DFT results

* NaPdAg intermetallic (F-43m, No. 216): DFT (r2SCAN) volume of the conventional unit cell (Z = 4) 257.0 Å³, volume per atom 21.42 Å³
* platinum zinc antimonide Pt3Zn3Sb2 (Pmm2, No. 25): DFT-PBEsol unit cell volume 135.5 Å³, number of atoms in the cell 8
* SrAlGeH (P3m1, No. 156): RPBE unit cell volume 82.03 Å³, number of formula units Z 1
* Mn4Pt5 (I4/mmm): DFT (LDA) cell volume V 242.1 Å³, number of atoms in the cell 18, volume per atom 13.45 Å³